Calculated properties

We ran r²SCAN on monoclinic Ca2ZnSb2 [C2/m] and found that its mean distance from the Sb site to its first shell of neighbours is 3.276 Å.